1. tetragonal NaCuC2 (No. 123): r2SCAN+D4 conduction-band effective mass 0.33 mₑ
2. hexagonal WS2(0001)/orthorhombic KAuO2(001) heterostructure: r2SCAN+rVV10 with HSE06 band edges band offset VBM(film) − VBM(substrate) 0.08 eV, band offset CBM(film) − CBM(substrate) -1.32 eV
3. NaV2AsO8 (C2/m): r2SCAN m_e*[010] 1.0 mₑ, m_e* (3° from a*) 9.0 mₑ, effective mass of electrons at an angle of 3° to the crystallographic c axis 45 mₑ
4. monoclinic C9H14BrNO (No. 9): r2SCAN+rVV10 electric field gradient (EFG) V_zz at oxygen nuclei 24.5 ×10²¹ V/m², η_Q(O) 0.44, O quadrupolar coupling constant C_Q (absolute value) 15.2 MHz, highest NQR transition frequency for O 4.39 MHz, electric field gradient (EFG) V_zz at nitrogen nuclei 3.72 ×10²¹ V/m², η_Q(N) 0.47
5. orthorhombic Al2GeO4 (No. 40): r2SCAN E_f -2.62 eV/atom
6. orthorhombic SrLaInO4 (No. 29), antisite lanthanum on the strontium sublattice, in the growth that favours it most: r2SCAN with HSE06 band edges defect formation energy at mid-gap -0.47 eV
7. SrMgC2O6 (R-3), +2% biaxial strain in the (0001) plane, other dimensions held: r2SCAN (remark: without LO-TO splitting) highest-frequency Γ mode without LO–TO splitting 1429 1/cm
8. film of RuAl(110) on VC(110) (rock salt structure): r2SCAN+rVV10 film–substrate separation 1.61 Å
9. tetragonal MnFe2Ni3 (No. 129), (101)-oriented surface, 9.9 Å film: PBEsol electronic density of states near the Fermi level (within about 0.2 eV) 1.168 states/eV per atom, DOS spin polarization near E_F -13.03 %, maximum spin magnetic moment on a single atom 3.636 μ_B
10. rhombohedral V3Ru3Si2 (No. 160): r2SCAN mean imaginary dielectric constant ε₂ due to interband transitions at wavelengths of 800 to 2500 nm 25
11. half-Heusler MgPtSb (No. 216): r2SCAN bulk modulus B 105 GPa
12. orthorhombic Sc3ZrNi2 (No. 26): r2SCAN C44 12.5 GPa, C55 44.1 GPa, C66 44.9 GPa
13. monoclinic C3H2AgN3O3 (No. 14): r2SCAN+rVV10 energy above hull (E_hull) 456 meV per atom, cohesive energy of the solid 4.69 eV/atom, D_calc 3.14 g/cc
14. BaAgZn2Ga (Imm2), at 4 GPa: PET-OMAD-S (machine-learned potential) volume per atom 20.5 Å³/atom
15. Cs2SiO2(OH)2 (P-1): r2SCAN conduction-band effective mass 0.45 mₑ
16. cubic Mg6FeO8 (No. 225): r2SCAN+U (remark: without LO-TO splitting) highest-frequency Γ mode without LO–TO splitting 604 1/cm
17. tetragonal Zr2TaMn3 (No. 123): r2SCAN (remark: doubtful) maximum spin magnetic moment on a single atom 3.036 μ_B
18. tetragonal Ba2Sr2As2O (No. 139), free carriers (electrons): HSE06 with spin–orbit coupling S at carrier concentration 1e+18 cm⁻³ and T = 900 K -496 uV/K, S at carrier concentration 1e+19 cm⁻³ and T = 900 K -303 uV/K, S at carrier concentration 1e+20 cm⁻³ and T = 900 K -132 uV/K
19. trigonal Li2Pt3Ga (No. 164): r2SCAN bulk modulus B 154 GPa
20. Fe2Ge, thin film exposing the (10-10) face, about 11 Å thick, with Pt for the outermost Fe: PBEsol average nearest-neighbour interatomic distance 2.393 Å, separation of the outermost nuclei along the surface normal 10.06 Å, distance from a substituent to the closest unsubstituted atom of the slab 2.469 Å
21. monoclinic AgCuPtO4 (No. 12), at 300 K: r2SCAN v_median of heat carriers along the axis of smallest κ 1.4 km s⁻¹, median τ of heat-carrying phonons along the direction of lowest κ 10 ps
22. triclinic MgTiSiO5 (No. 1): r2SCAN electron DOS mass m_de 7.4 mₑ, effective density of states for electrons at room temperature 5.1e+20 cm⁻³, energy separation between the two lowest conduction bands 0.11 eV, hole eff. mass 3.1 mₑ, hole DOS effective mass 7.1 mₑ, effective density of states for holes at room temperature 4.7e+20 cm⁻³
23. rhombohedral CuNi2Co3S8 (No. 160): r2SCAN electron occupation of the 3d subshell per copper atom 9.6, Cu 3d-band center vs. E_F (occupied states) -2.98 eV, electron occupation of the 3d subshell per nickel atom 8.6, Ni 3d-band center vs. E_F (occupied states) -2.46 eV, electron occupation of the 3d subshell per cobalt atom 7.7, Co 3d-band center vs. E_F (occupied states) -2.04 eV
24. Ca2AsCl (C2/c): r2SCAN+rVV10 m* of holes at 6° from the c-axis 0.43 mₑ, hole effective mass along [010] 1.4 mₑ, hole mass 6° off the bc-plane normal 2.0 mₑ